DFT results

Within r²SCAN+rVV10, monoclinic BrCl3I2Rb6 (#12) is found to have a nearest neighbours (Rb–Cl) of 3.28 Å, a nearest neighbours (Rb–Br) of 3.47 Å and a nearest neighbours (Rb–I) of 3.56 Å. Within r²SCAN, orthorhombic MnSe3TlV (#63) is found to have a nearest neighbours (Mn–Se) of 2.44 Å, a nearest neighbours (V–Se) of 2.62 Å and a nearest neighbours (Tl–Se) of 3.30 Å. Within r²SCAN+U, tetragonal Cs2O7SrU2 (#139) is found to have a nearest neighbours (U–O) of 1.99 Å, a nearest neighbours (Sr–O) of 2.87 Å and a nearest neighbours (Cs–O) of 3.12 Å. Within r²SCAN, rhombohedral AgAlCu2Y4 (#166) is found to have a nearest neighbours (Y–Cu) of 2.99 Å, a nearest neighbours (Y–Ag) of 3.06 Å and a nearest neighbours (Y–Al) of 3.08 Å. Within r²SCAN, orthorhombic Ba2IrO5 (#62) is found to have a nearest neighbours (Ir–O) of 1.87 Å and a nearest neighbours (Ba–O) of 2.69 Å. monoclinic C3H16N6O2S3 (#15) was studied in r²SCAN+rVV10, where its nearest neighbours (H–O) equals 0.98 Å, its nearest neighbours (H–N) equals 1.01 Å, its nearest neighbours (C–N) equals 1.33 Å and its nearest neighbours (C–S) equals 1.72 Å. tetragonal Nb2Se8Te (#97) was studied in r²SCAN+rVV10, where its nearest neighbours (Se–Se) equals 2.43 Å, its nearest neighbours (Nb–Se) equals 2.61 Å and its nearest neighbours (Te–Te) equals 2.72 Å. Within r²SCAN, orthorhombic Ir2Ru3W3 (#47) is found to have a nearest neighbours (W–Ru) of 2.70 Å and a nearest neighbours (Ru–Ir) of 2.72 Å. monoclinic CGeNaO7P (#11) was studied in r²SCAN, where its nearest neighbours (C–O) equals 1.23 Å, its nearest neighbours (P–O) equals 1.52 Å, its nearest neighbours (Ge–O) equals 1.82 Å and its nearest neighbours (Na–O) equals 2.39 Å. La2Pt3GaSi4 (P-4m2) was studied in r²SCAN, where its nearest neighbours (Pt–Si) equals 2.44 Å, its nearest neighbours (Ga–Si) equals 2.55 Å and its nearest neighbours (La–Si) equals 3.25 Å. Within r²SCAN, Ca5Sn3 (I4/mcm) is found to have a nearest neighbours (Ca–Ca) of 3.12 Å, a nearest neighbours (Sn–Sn) of 3.12 Å and a nearest neighbours (Ca–Sn) of 3.18 Å. Zr4Fe4Ge7 (I4/mmm) was studied in r²SCAN, where its nearest neighbours (Fe–Ge) equals 2.48 Å, its nearest neighbours (Ge–Ge) equals 2.51 Å and its nearest neighbours (Zr–Ge) equals 2.74 Å.